First-principles data

SrCd2Si2 [P-3m1] | PET-OMAD-S (machine-learned potential) | conventional cell volume 121.5 Å³ | number of formula units Z 1
trigonal CsNaSnBr6 (cesium sodium tin bromide) [P312, no. 149] | r²SCAN+rVV10 | conventional cell volume (9 atoms) 354.2 Å³
orthorhombic Ni6Al5Ge (nickel aluminum germanide) [Cmmm, no. 65] | PET-OMat-S (machine-learned potential) | conventional cell volume (24 atoms) 290.0 Å³
rhombohedral Li5Nb5W3O24 (lithium niobium tungsten oxide) [R3, no. 146] | r²SCAN | conventional cell volume (hexagonal axes, Z = 3) 1260 Å³
monoclinic Na2BrCl5 [C2/m, no. 12] | r²SCAN+rVV10 | conventional cell volume (16 atoms) 429.4 Å³
monoclinic intermetallic Ir16NiPt [C2/m, no. 12] | r²SCAN | conventional cell volume 507.6 Å³ | number of atoms in the cell 36
HfPd2Cu [I4/mmm] | rVV10 | conventional cell volume 127.8 Å³ | number of formula units Z 2
Ni2WO6 [Pbcn] | r²SCAN+U | conventional cell volume 371.9 Å³ | number of atoms in the cell 36
tetragonal intermetallic Rh3Cu4 [I4/mmm, no. 139] | r²SCAN+SOC | conventional cell volume 175.7 Å³ | number of formula units Z 2 | volume per atom 12.55 Å³
rhombohedral LiBiTe2 (lithium bismuth telluride) [R-3m, no. 166] | PBEsol | conventional cell volume (hexagonal axes) 341.9 Å³ | number of formula units Z 3
hexagonal elemental tin [P63/mmc, no. 194] | PBEsol | conventional cell volume 279.8 Å³ | number of atoms in the cell 8
monoclinic Bi2In4S9 (bismuth indium sulfide) [P21/m, no. 11] | r²SCAN+rVV10 | conventional cell volume (30 atoms) 704.4 Å³
α-tungstia [P4/ncc, no. 130] | PET-OMat-S (machine-learned potential) | conventional cell volume (16 atoms) 229.3 Å³
hexagonal Zr2NTe [P63/mmc, no. 194] | TM | conventional cell volume 139.0 Å³ | number of formula units Z 2
monoclinic TiSnO4 (titanium tin oxide) [P2/c, no. 13] | r²SCAN | conventional cell volume (12 atoms) 132.2 Å³
La2TiNiS6 [Fm-3m] | SevenNet-l3i5 (machine-learned potential) | conventional cell volume (40 atoms) 812.2 Å³ | volume per atom 20.31 Å³
orthorhombic BaCaMo4O8 (barium calcium molybdenum oxide) [Amm2, no. 38] | r²SCAN+D3(BJ) | conventional cell volume 329.3 Å³ | number of atoms in the cell 28 | volume per atom 11.76 Å³
monoclinic Pt2S3Se [Pm, no. 6] | r²SCAN+D3(BJ) | conventional cell volume (6 atoms) 115.1 Å³
Zr3C2Bi [P63/mmc] | r²SCAN | conventional cell volume (12 atoms) 202.1 Å³
Gd3PdRh5In3 [Imm2] | r²SCAN | conventional cell volume 443.8 Å³ | number of atoms in the cell 24
defect stannite HgIn2Te4 | vdW-DF2 | conventional cell volume 565.3 Å³ | number of atoms in the cell 14
B20 manganese monogermanide | r²SCAN (remark: doubtful) | conventional cell volume (Z = 4) 110.7 Å³ | volume per atom 13.84 Å³
A15 Cr3Ir | MACE-MPA-0 (machine-learned potential) | conventional cell volume 100.1 Å³ | number of atoms in the cell 8
Pb2SnSiP4 [I-4] | SOGGA11 (remark: doubtful: it relaxed to a cell whose proportions differ from the given one's by over 8%) | conventional cell volume 375.8 Å³ | number of formula units Z 2 | volume per atom 23.49 Å³